Crystal	Symmetry	Functional	E_onset (direct absorption, α = 1/μm) [eV]	Calculated absorption onset relative to the band gap [eV]	E_onset (direct absorption, α = 10/μm) [eV]	Linear absorption coefficient (direct transitions, 589 nm) [per μm]	Theoretical maximum power conversion efficiency of a 0.5 μm thick solar cell from direct absorption [%]
monoclinic Ba3SrMg2Si4O14	Cm, No. 8	r2SCAN shifted to the HSE06 gap	6.79	0.51	7.49	0.00	0.0